Simulation summary

Within PET-OMAD-S (machine-learned potential), YPt2InP (space group P4/nmm) is found to have a cell volume of 191.4 Å³, a number of formula units Z of 2 and a volume per atom of 19.14 Å³.
Within r2SCAN+U, MnCrTeO6 (space group Pc) is found to have a cell volume of 191.0 Å³ and a number of formula units Z of 2.